Calculated properties

Formula  Space group  System  Functional  Remark  Result
As3 Bi2 P3 S12  Pm, No. 6  -  M06-HF  -  calculated bandgap 5.4 eV
F6 Pt1 Zn1  P-31c, No. 163  -  hybrid DFT (HSE06)  -  calculated bandgap 4.3 eV
As1 Mg2 O6 Y1  R3, No. 146  -  DFT (LDA)  -  average electron effective mass 0.51 mₑ
Ca1 Fe2 Ga9  P6/mmm, No. 191  -  DFT (r2SCAN)  -  slope of ln(magnetic moment) vs. ln(volume) 2.78; B 79.7 GPa
Ca5 Ga6 O14  Cmc2₁, No. 36  small electron polaron  DFT (r2SCAN)  no self-trapped carrier was found  E_trap 0.00 eV
Cu3 Nb1 S2 Se2  Cmm2, No. 35  -  r2SCAN with HSE06 band edges  -  Fermi-level limit for hole doping measured upward from the top of the valence band -0.35 eV; n-type doping limit below the CBM 0.48 eV
Ta1 Ti2  P-1, No. 2  -  DFT (r2SCAN)  -  bulk resistivity times mean free path along the axis where the product is largest 13.9 ×10⁻¹⁶ Ω m²; spin polarization P of the electric current 9 %
Ag7 Al2 Sr3  R-3m, No. 166  -  DFT (r2SCAN)  -  imaginary part of the interband dielectric function at 3 eV 3.3; imaginary part of the interband dielectric function at 5 eV 4.3
GaPS2TeSe  P1  -  DFT (PBEsol)  -  lowest zone-centre optic mode frequency (negative when imaginary) 58.92 cm⁻¹; relative permittivity εr (electronic contribution, averaged over directions) 8.306; direction-averaged n(0) 2.882
Ag1 As1 B2 O6  C2/c, No. 15  -  r2SCAN+rVV10  -  hole effective mass along c 3.7 mₑ
Bi2 Li5 Mg1 Sb1 Sr1  R3m, No. 160  -  HSE06+D3  -  calculated bandgap 1.1 eV
Cu1 F5 Pd1  Immm, No. 71  -  hybrid DFT (HSE06)  -  calculated bandgap 1.4 eV
Ag1 Cu1 In2 S4  I-42m, No. 121  indium monovacancy (VIn)  r2SCAN with HSE06 band edges  -  number of unpaired electrons per defect of charge +2 1; number of unpaired electrons per defect of charge +1 0.00; number of unpaired electrons per defect of charge -1 2; number of unpaired electrons per defect of charge -3 0.00
Cl6 Cs2 Cu2 Pb1  C2/m, No. 12  -  r2SCAN+rVV10  -  effective mass of electrons along the crystallographic b axis 0.36 mₑ; conduction-band effective mass at 12° from the c axis 0.37 mₑ; conduction-band effective mass 12° off the bc-plane normal 0.47 mₑ
antifluorite diberyllium carbide  -  substitutional aluminum impurity at the carbon site (AlC)  r2SCAN with HSE06 band edges  further charges may be stable  zero-phonon transition energy for hole capture by the q = -1 defect 1.41 eV; reorganisation energy λ for hole capture by a centre of charge -1 0.44 eV; avg. phonon energy (h⁺ capture at q = -1) 87 meV; lower-bound Huang-Rhys factor for capture of a hole by the defect with charge -1 5.1; classical barrier for nonradiative hole capture in charge state -1 0.53 eV; PL band maximum ħω_max for radiative capture of a VBM hole in charge state -1 0.97 eV
Bi1 Rh1  Pnma, No. 62  -  DFT (r2SCAN)  -  shortest Rh–Bi bond length 2.68 Å
tetragonal InBi(001) grown on orthorhombic GeAsSe(001)  -  -  r2SCAN+rVV10  -  closest atomic contact across the interface 3.58 Å; potential step due to the interface dipole -0.13 eV
Bi1 In2 S6 Sb1  Pmn2₁, No. 31  -  PBEsol+D3(BJ)  -  calculated bandgap 1.4 eV
Sb₂Se₃ (diantimony triselenide)  C2/m, No. 12  hole-type charge carriers  r2SCAN + SOC  The undoped crystal's own electrons and holes change the coefficient by 10 μV/K or more up to 10¹⁸ per cm³ at 600 K and up to 10¹⁹ at 900 K, and the second set's often at heavier doping and lower temperature too. Those values, of which some even have their sign reversed, hang on the gap, and on giving electrons and holes the same relaxation time. r2SCAN usually makes a gap too narrow. HSE06 gives these bands a gap of 0.75 eV  S at carrier concentration 1e+18 cm⁻³ and T = 900 K -153 μV K⁻¹; S at carrier concentration 1e+19 cm⁻³ and T = 900 K 229 μV K⁻¹; S at carrier concentration 1e+20 cm⁻³ and T = 900 K 317 μV K⁻¹; S at carrier concentration 1e+21 cm⁻³ and T = 900 K 148 μV K⁻¹
As1 Br1 O1  C2, No. 5  -  r2SCAN+rVV10  -  shortest As–O bond length 1.78 Å; shortest As–Br bond length 2.41 Å
Mo3 Te8 Ti1  Cm, No. 8  neutral antisite titanium on the molybdenum sublattice (TiMo) (site 2 of 2), relative to the pure elements, supercell of 24 atoms  r2SCAN+rVV10  -  ΔEf -1.2 eV
Ag2 S2 Sn1 Te1  Cmc2₁, No. 36  -  r2SCAN+rVV10  -  shortest Sn–S bond length 2.39 Å; shortest Ag–S bond length 2.51 Å; shortest Sn–Te bond length 2.79 Å
Hf1 Mg2 S4  P4₁22, No. 91  -  DFT (r2SCAN)  -  spin-orbit-corrected cohesive energy E_coh 4.74 eV/atom
monoclinic barium disilicate  -  conduction electrons  r2SCAN + SOC  -  S at carrier concentration 1e+18 cm⁻³ and T = 300 K -400 μV K⁻¹; S at carrier concentration 1e+19 cm⁻³ and T = 300 K -209 μV K⁻¹